Calculated properties

crystal, space group, functional, result
BaMg2O3, Immm, rigid-ion Morse (force field), conventional cell volume (Z = 2) 160.0 Å³
La2Ti2O7 (lanthanum dititanate), C2/m, HSE06, conventional cell volume (22 atoms) 362.7 Å³
Tl2AcBiS4, P2/m, r2SCAN+rVV10, conventional cell volume (8 atoms) 230.6 Å³
P4N6O, Pnnm, HSE06, conventional cell volume (22 atoms) 286.6 Å³
AgF2H, P63/mmc, PBEsol, conventional cell volume (8 atoms) 111.5 Å³
InGaSb2, P4/mmm, r2SCAN, conventional cell volume 102.7 Å³; number of formula units Z 1; volume per atom 25.68 Å³
hexagonal Ni3Sn, -, LDA, conventional cell volume (Z = 2) 96.79 Å³
La2Ni3PtGe4, P-4m2, SevenNet-0 (machine-learned potential), conventional cell volume 179.4 Å³; number of formula units Z 1; volume per atom 17.94 Å³